{"formula": "CNZr₂", "sg": "Pnnm, no. 58", "xc": "DFT-PBEsol", "unit cell volume [Å³]": 98.17, "number of formula units Z": 2}
{"formula": "ZnLa2P2Te", "sg": "P-6m2", "xc": "PET-MAD-S 1.6 (machine-learned potential)", "unit cell volume [Å³]": 202.6, "number of atoms in the cell": 6}
{"formula": "S₃SeW₂", "sg": "Pmn2₁, no. 31", "xc": "r²SCAN+D3(BJ)", "unit cell volume [Å³]": 223.4, "number of formula units Z": 2, "volume per atom [Å³]": 18.62}
{"formula": "PTe₂Ti₂", "sg": "R3̄m, no. 166", "xc": "r²SCAN+D4", "unit cell volume (hexagonal axes) [Å³]": 334.9, "number of atoms in the cell": 15}
{"formula": "hcp Mg", "sg": "P6₃/mmc, no. 194", "xc": "DFT-PBEsol", "unit cell volume (2 atoms) [Å³]": 44.83}
{"formula": "Ta3Co4Rh", "sg": "Cmmm", "xc": "DFT-r2SCAN", "unit cell volume [Å³]": 213.4, "number of formula units Z": 2}
{"formula": "HfN₆Zr₅", "sg": "P6̄2m, no. 189", "xc": "r²SCAN+D3(BJ)", "unit cell volume (12 atoms) [Å³]": 156.1, "volume per atom [Å³]": 13.01}
{"formula": "ScTe₃Y", "sg": "P6₃/mmc, no. 194", "xc": "r²SCAN+rVV10", "unit cell volume (Z = 2) [Å³]": 348.2}
{"formula": "NbP₂Ta", "sg": "Imm2, no. 44", "xc": "PET-OMat-S (machine-learned potential)", "unit cell volume [Å³]": 385.0, "number of formula units Z": 6}
{"formula": "Ba₄BrSbTe₂", "sg": "I4/mmm, no. 139", "xc": "DFT-r2SCAN", "unit cell volume [Å³]": 693.2, "number of formula units Z": 2, "volume per atom [Å³]": 43.33}
{"formula": "InGa3P3Sb", "sg": "P1", "xc": "DFT-r2SCAN", "unit cell volume [Å³]": 188.3, "number of formula units Z": 1, "volume per atom [Å³]": 23.54}
{"formula": "CrMoNi₂Ti₄", "sg": "P4/mmm, no. 123", "xc": "DFT (LDA)", "unit cell volume (8 atoms) [Å³]": 106.4}